Calculated properties

We ran r²SCAN+U+rVV10 on orthorhombic Bi₂CoO₃(SO₄) (#57) and found that its unit cell volume (Z = 4) is 597.5 Å³ and its volume per atom is 13.58 Å³.
When tetragonal TiWFe₄BeSi (#109) is calculated with DFT (r2SCAN), the volume of the conventional unit cell (32 atoms) is 358.1 Å³.
We ran hybrid DFT (HSE06) on orthorhombic ordered Cd₀.₂₅Mg₀.₅Zn₀.₂₅Se₀.₂₅Te₀.₇₅ (#38) and found that its cell volume V (16 atoms) is 498.3 Å³.
When orthorhombic CuPt₃ (#47) is calculated with vdW-DF-C09, the unit-cell volume is 57.35 Å³, the number of formula units Z is 1 and the volume per atom is 14.34 Å³.
We ran GFN1-xTB (tight binding) on 4H-Ge and found that its cell volume V is 194.9 Å³, its number of atoms in the cell is 8 and its volume per atom is 24.36 Å³.
We ran r²SCAN+D4 on tetragonal BF₃ (#92) and found that its cell volume V is 209.1 Å³, its number of atoms in the cell is 16 and its volume per atom is 13.07 Å³.
We ran EAM (force field) on Co10CuNi (Cm) and found that its unit cell volume is 268.0 Å³ and its number of formula units Z is 2.
We ran SevenNet-0 (machine-learned potential) on orthorhombic Sc₃InN₄ (#65) and found that its unit-cell volume is 188.8 Å³ and its number of formula units Z is 2.
When orthorhombic IrHf₂TaO₈ (#35) is calculated with DFT (r2SCAN), the cell volume is 286.6 Å³, the number of formula units Z is 2 and the volume per atom is 11.94 Å³.
When rhombohedral SrIrF₆ (#148) is calculated with DFT (r2SCAN), the cell volume V (hexagonal axes) is 383.0 Å³ and the number of formula units Z is 3.
We ran DFT (PBEsol) on hexagonal YRu₃AlBi (#187) and found that its volume of the conventional unit cell is 111.0 Å³ and its number of formula units Z is 1.
When cubic Hf₃N₄ (#220) is calculated with SCAN, the unit cell volume is 421.3 Å³ and the number of formula units Z is 4.